| Compound | Space group | System | Theory | Remark | Result |
|---|---|---|---|---|---|
| orthorhombic germanium monosulfide | Pnma | substitutional Sb on the S site (SbS) | r2SCAN+rVV10, against HSE06's band edges | - | donor energy level below the bottom of the conduction band 1.52 eV; acceptor ionization energy 0.23 eV; depth of the deepest CTL from the closest band edge 0.23 eV; defect luminescence band maximum 1.24 eV; classical carrier capture barrier ΔE$_{b}$ 1.82 eV |
| Sm2MgPdO6 | P21/c | C on O's site | r2SCAN, against HSE06's band edges | 4f levels left out | donor energy level below the bottom of the conduction band 1.54 eV; acceptor ionization energy 2.71 eV; depth of the deepest CTL from the closest band edge 1.54 eV |
| Ti$_{9}$SnO$_{20}$ | C2/m | substitutional Ru on the Ti site (RuTi) | r2SCAN, against HSE06's band edges | - | donor energy level below the bottom of the conduction band 1.78 eV; acceptor ionization energy 2.26 eV; depth of the deepest CTL from the closest band edge 1.66 eV |
| stannite Cu2HgSnTe4 | - | chlorine in an interstitial position | a hydrogen-like model (on r2SCAN's band mass) | a hydrogen-like estimate | donor energy level below the bottom of the conduction band 0.01 eV; depth of the deepest CTL from the closest band edge 0.01 eV |
| Zr5Ti7O24 | Pc | Ta on Ti's site | r2SCAN, against HSE06's band edges | - | donor energy level below the bottom of the conduction band 0.65 eV; depth of the deepest CTL from the closest band edge 0.65 eV |
| ferroelectric orthorhombic zirconium dioxide | - | substitutional Fe on the Zr site (FeZr) | r2SCAN, against HSE06's band edges | - | donor energy level below the bottom of the conduction band 4.23 eV; acceptor ionization energy 1.40 eV; depth of the deepest CTL from the closest band edge 1.92 eV |
| zircon scandium vanadate | - | substitutional Hf on the vanadium site (Hf$_{V}$) | r2SCAN, against HSE06's band edges | - | donor energy level below the bottom of the conduction band 2.82 eV; acceptor ionization energy 1.34 eV; depth of the deepest CTL from the closest band edge 1.34 eV; defect luminescence band maximum 2.46 eV; classical carrier capture barrier ΔE$_{b}$ 1.88 eV |
| Mg$_{2}$GaSbN$_{4}$ | Pmn2$_{1}$ | As in an interstitial position (As$_{i}$) | r2SCAN, against HSE06's band edges | - | donor energy level below the bottom of the conduction band 0.93 eV; depth of the deepest CTL from the closest band edge 1.23 eV |